First-principles data

We ran DFT (r2SCAN) on RhIr2Pt (P4mm) and found that its ⟨q_Bader⟩(Rh) is 0.12 e, its ⟨q_Bader⟩(Ir) is 0.03 e and its ⟨q_Bader⟩(Pt) is -0.19 e.

When MgTiNiZn (F4̄3m, No. 216) is calculated with DFT (r2SCAN), the ⟨q_Bader⟩(Mg) is 1.57 e, the ⟨q_Bader⟩(Ti) is 1.21 e, the ⟨q_Bader⟩(Ni) is -1.65 e and the ⟨q_Bader⟩(Zn) is -1.12 e.

We ran DFT (r2SCAN) on V₆WGe (Pm3̄, No. 200) and found that its ⟨q_Bader⟩(V) is 0.51 e, its ⟨q_Bader⟩(W) is -1.68 e and its ⟨q_Bader⟩(Ge) is -1.35 e.

When V₁₂AuGa₃ (Pmmm, No. 47) is calculated with DFT (r2SCAN), the ⟨q_Bader⟩(V) is 0.47 e, the ⟨q_Bader⟩(Au) is -2.04 e and the ⟨q_Bader⟩(Ga) is -1.19 e.

When BaYMnS₄ (P1̄, No. 2) is calculated with DFT (r2SCAN), the ⟨q_Bader⟩(Ba) is 1.52 e, the ⟨q_Bader⟩(Y) is 2.04 e, the ⟨q_Bader⟩(Mn) is 1.18 e and the ⟨q_Bader⟩(S) is -1.18 e.

When La6Pt2Se3S (C2/m) is calculated with r2SCAN+rVV10, the ⟨q_Bader⟩(La) is 1.60 e, the ⟨q_Bader⟩(Pt) is -1.91 e, the ⟨q_Bader⟩(Se) is -1.42 e and the ⟨q_Bader⟩(S) is -1.52 e.

We ran DFT (r2SCAN) on Ni₅GeP (P4/mmm, No. 123) and found that its ⟨q_Bader⟩(Ni) is 0.04 e, its ⟨q_Bader⟩(Ge) is 0.15 e and its ⟨q_Bader⟩(P) is -0.35 e.

We ran DFT (r2SCAN) on TiRhIn (P4/mmm, No. 123) and found that its ⟨q_Bader⟩(Ti) is 1.28 e, its ⟨q_Bader⟩(Rh) is -1.14 e and its ⟨q_Bader⟩(In) is -0.15 e.

When C₂₈H₂₈CuN₁₄ (P1̄, No. 2) is calculated with r2SCAN+rVV10, the ⟨q_Bader⟩(Cu) is 1.20 e, the ⟨q_Bader⟩(C) is 0.29 e, the ⟨q_Bader⟩(N) is -0.87 e and the ⟨q_Bader⟩(H) is 0.10 e.

When La₅Ni₂Al₃ (Cmcm, No. 63) is calculated with DFT (r2SCAN), the ⟨q_Bader⟩(La) is 0.94 e, the ⟨q_Bader⟩(Ni) is -1.83 e and the ⟨q_Bader⟩(Al) is -0.35 e.

When C₁₀H₁₈P₂Sn (C2/c, No. 15) is calculated with r2SCAN+rVV10, the ⟨q_Bader⟩(Sn) is 0.72 e, the ⟨q_Bader⟩(C) is -0.28 e, the ⟨q_Bader⟩(P) is 1.02 e and the ⟨q_Bader⟩(H) is 0.00 e.

We ran DFT (r2SCAN) on BaAuPuS3 (Cmcm) and found that its ⟨q_Bader⟩(Ba) is 1.50 e, its ⟨q_Bader⟩(Au) is -0.07 e, its ⟨q_Bader⟩(Pu) is 1.79 e and its ⟨q_Bader⟩(S) is -1.07 e.